Simulation summary

Task: estimate the r2SCAN with HSE06 band edges result for the TaPd2/SiGe(001) interface (remark: this method failed its lab check).
Answer: electron barrier 0.73 eV and hole barrier 0.30 eV

Q: What does r2SCAN+rVV10 with HSE06 band edges give for Au(001)/Li3PO4(010) (lithiophosphate type)?
A: The electron barrier is 4.80 eV.

Task: estimate the r2SCAN with hybrid band edges result for the Tm0.9La0.1O1.5–Ga2AsSb interface (remark: a learned potential made the glass; this method failed its lab check; 4f levels left out).
Answer: electron barrier 2.437 eV and hole barrier 2.782 eV

Q: What does r2SCAN+rVV10 with HSE06 band edges give for Pnma Nb2C(100) on I-4 BAsO4(100) (remark: this method failed a lab check: a barrier's change between two metals on one substrate)?
A: The electron barrier is 1.69 eV and the hole barrier is 5.06 eV.

Task: estimate the r2SCAN+rVV10 with HSE06 band edges result for CaMoO4(001) with a Ra(100) overlayer (remark: this method failed a lab check: a barrier's change between two metals on one substrate).
Answer: electron barrier 0.367 eV and hole barrier 4.45 eV

Task: estimate the r2SCAN+rVV10 with HSE06 band edges result for I4/mmm SrGa4(101) on R-3m RbErO2(0001) (remark: this method failed a lab check: a barrier's change between two metals on one substrate; 4f levels left out).
Answer: electron barrier 4.36 eV and hole barrier 0.729 eV

Task: estimate the r2SCAN with HSE06 band edges result for the Ti5Si3/Si(001) interface, with segregated N (remark: this method failed its lab check).
Answer: electron barrier 0.29 eV and hole barrier 0.83 eV

Q: What does r2SCAN+rVV10 with HSE06 band edges give for CrN(100) with a MoC(10-10) overlayer (remark: this method failed a lab check: a barrier's change between two metals on one substrate)?
A: The electron barrier is 0.814 eV and the hole barrier is 0.805 eV.